Simulation summary

La₄Ti₅Si₄O₂₂ [C2/m] | r2SCAN+U | effective density of valence states at 300 K: 7e+19 per cm³ | distance to the next valence band of its spin: 0.22 eV | distance to the valence top of the other spin: 0.25 eV
VSi2O6 [Pbca] | r2SCAN+U | effective density of valence states at 300 K: 1.4e+21 per cm³ | distance to the next valence band of its spin: 0.00 eV | distance to the valence top of the other spin: 1.33 eV
strontium cobalt oxide (Sr₆Co₅O₁₅) [C2] | r2SCAN+U | effective density of valence states at 300 K: 1.4e+21 per cm³ | distance to the next valence band of its spin: 0.00 eV | distance to the valence top of the other spin: 0.01 eV
Ca2YbSbO6 [Pc] | DFT (r2SCAN) | effective density of valence states at 300 K: 2.7e+20 per cm³ | distance to the next valence band of its spin: 0.00 eV | distance to the valence top of the other spin: 0.22 eV
Ca3Ti2Si4O14 [C2/c] | r2SCAN+U | effective density of valence states at 300 K: 3.8e+20 per cm³ | distance to the next valence band of its spin: 0.08 eV | distance to the valence top of the other spin: 2.76 eV
vanadium oxide (V₅O₁₂) [C2] | r2SCAN+U | effective density of valence states at 300 K: 5.8e+20 per cm³ | distance to the next valence band of its spin: 1.39 eV | distance to the valence top of the other spin: 1.39 eV
potassium scandium chromium bromide (KScCrBr₆) [C2/c] | r2SCAN+U+rVV10 | effective density of valence states at 300 K: 6e+20 per cm³ | distance to the next valence band of its spin: 0.00 eV | distance to the valence top of the other spin: 1.76 eV
rubidium lithium molybdenum chloride (RbLiMoCl₆) [C2] | r2SCAN+U+rVV10 | effective density of valence states at 300 K: 1.3e+20 per cm³ | distance to the next valence band of its spin: 0.10 eV | distance to the valence top of the other spin: 0.72 eV
potassium hexafluorotechnetate(IV) (K₂TcF₆) [P4₂/mnm] | DFT (r2SCAN) | effective density of valence states at 300 K: 2.4e+21 per cm³ | distance to the next valence band of its spin: 0.00 eV | distance to the valence top of the other spin: 2.70 eV
K₃Gd(BH₄)₆ [P2₁/c] | DFT (r2SCAN) | effective density of valence states at 300 K: 1.2e+20 per cm³ | distance to the next valence band of its spin: 0.00 eV | distance to the valence top of the other spin: 0.10 eV
Rb3GdBr2Cl4 [C2] | r2SCAN+rVV10 | effective density of valence states at 300 K: 5.2e+20 per cm³ | distance to the next valence band of its spin: 0.13 eV | distance to the valence top of the other spin: 0.03 eV
sodium nickel scandium fluoride (NaNiScF₆) [P3̄1c] | r2SCAN+U | effective density of valence states at 300 K: 3.6e+21 per cm³ | distance to the next valence band of its spin: 0.00 eV | distance to the valence top of the other spin: 0.17 eV
strontium copper uranium sulfide (Sr₂Cu₂US₅) [C2/m] | DFT (r2SCAN) | effective density of valence states at 300 K: 3.5e+20 per cm³ | distance to the next valence band of its spin: 0.04 eV | distance to the valence top of the other spin: 0.33 eV
sodium nickel neptunium oxide (Na₂NiNpO₆) [I4/mmm] | r2SCAN+U | effective density of valence states at 300 K: 1.5e+20 per cm³ | distance to the next valence band of its spin: 0.61 eV | distance to the valence top of the other spin: 0.38 eV
PbInTiI6 [P1] | r2SCAN+U+rVV10 | effective density of valence states at 300 K: 1.3e+20 per cm³ | distance to the next valence band of its spin: 0.22 eV | distance to the valence top of the other spin: 0.09 eV
CsTlNbCl6 [C2/c] | r2SCAN+rVV10 | effective density of valence states at 300 K: 1.4e+20 per cm³ | distance to the next valence band of its spin: 0.00 eV | distance to the valence top of the other spin: 2.11 eV